1. Cl₂Nd₂O₇Ta₂(010) surface (#12), top layer Cl2Nd2O7Ta2, then Cl2Nd2O7Ta2, from the bulk band edges: HSE06 hybrid DFT (remark: 4f levels left out) VBM depth below vacuum 7.3 eV
2. Tl₂Ni(H₂P₂O₇)₂·2H₂O (#2): r2SCAN+U+rVV10 vibrational free energy at 50 K 142 meV atom⁻¹, vibrational free energy at 100 K 140 meV atom⁻¹, vibrational free energy at 200 K 130 meV atom⁻¹, vibrational free energy at 298 K 116 meV atom⁻¹, vibrational free energy at 600 K 44 meV atom⁻¹, vibrational free energy at 1000 K -95 meV atom⁻¹